Calculations on orthorhombic MgNb₄FeGa₁₈ (space group Cmmm, #65) (double counting: fixed, bands: r2scan, kelvin: 600) with r2SCAN+DMFT at 600 K with a fixed double counting, paramagnetic yield a PM-state E_gap (DMFT) of 0.0 eV, a maximum persistent local magnetic moment along one axis in the paramagnetic state (DMFT) of 1.70 μB and a highest DMFT-calculated instantaneous local moment along the quantization axis of 2.29 μB.
Calculations on rhombohedral CaPdF₆ (space group R3̄m, #166) with r²SCAN yield a first-order pressure coefficient of the electronic gap of 2.3 meV/GPa, a theoretical dE_g/d ln V of -0.16 eV, a theoretical hydrostatic deformation potential of the lowest direct gap (dE/d ln V) of -0.56 eV and a bulk modulus −V(∂P/∂V) of 68.4 GPa.
With the RPA on the bulk modulus (on r2SCAN's orbitals), we obtain for Ra5Sb2O2 (space group P4/mmm) a RPA bulk modulus of 38.5 GPa.
With r²SCAN, we obtain for cubic HfTaRe₂ (space group Fm3̄m, #225) a shear modulus G of 119 GPa and a Young's modulus E of 310 GPa.
With r²SCAN, we obtain for KSc2OTe2 (space group P4/mmm) a mean atomic volume of 25.7 Å³ per atom.
Calculations on monoclinic Rb₃Sc₂NpTe₆ (space group C2/m, #12) with r2SCAN+rVV10 yield an electron DOS effective mass of 1.7 m0, an effective conduction band density of states (300 K) of 5.7e+19 cm^-3, an energy offset of the next same-spin conduction band of 0.04 eV, an effective mass (holes) of 1.2 m0, a m_dh* of 1.3 m0 and a hole effective density of states (Nv) at 300 K of 3.9e+19 cm^-3.
With PET-OMAD-S (machine-learned potential), we obtain for zinc-blende GeC (space group F-43m) a B_0 of 177 GPa.
Calculations on LiTl3Pa2Se6 (space group C2/m) with r2SCAN+rVV10 yield an electron effective mass at 2° from the c axis of 1.3 m0, an electron effective mass along b of 2.3 m0 and an electron effective mass m* along a direction tilted 2° from the reciprocal axis a* of 3.6 m0.
Calculations on monoclinic Ba₅PN₅ (space group C2/m, #12) with r²SCAN yield a density of 4.96 g/cm³.
Calculations on a mercury-on-sodium antisite defect in rhombohedral Na₄HgP₂ (space group R3̄m, #166) (6c site at fractional coordinates (0, 0, 0.4), growth optimized for forming this defect) with r2SCAN+rVV10 with HSE06 band edges yield a defect formation energy at the valence band maximum (q = +1) of 0.35 eV and a defect formation energy at the valence band maximum (q = -1) of 2.03 eV.
Calculations on the random-alloy phase of In₁.₅Sc₀.₅Ge₂O₇ (space group C2/m, #12) with r²SCAN yield a mean atomic volume of 12.8 Å³ per atom.
Calculations on Ir substituting for Co in CoPdGe4 (space group R-3m) (1 in 4) with MACE-MPA-0 (machine-learned potential) yield a substitution energy E_sub of -0.16 eV.
With r2SCAN+U+rVV10, we obtain for Fe2AuBr8 (space group C2/m) an effective electron mass at 9° to the [101̄] direction of 5.5 m0, an electron effective mass along b of 6.5 m0 and an effective electron mass at 30° to the [101] direction of 9.0 m0.
Calculations on orthorhombic TiV₆Mo₅ (space group Cmmm, #65) with HSEsol yield a theoretical band gap E_g of 0.00 eV.
With r²SCAN, we obtain for tetragonal V₄WMn₅ (space group P4/mmm, #123) (remark: may be wrong, to judge by measurements) a Curie point of 2440 K, a mean-field estimate of the ordering temperature of 3640 K, a Weiss temperature θ_W of -6560 K and a spin-wave bandwidth of 943 meV.
With a learned potential, we obtain for amorphous Si–Y–Ta–O–N (19.7 at.% Si, 12.6 at.% Y, 3.6 at.% Ta, 57.7 at.% O and 6.4 at.% N) a density of 4.029 g/cm³, an atomic number density of 72.800 atoms/nm³ and a mean coordination number (CN) of cations of 5.046.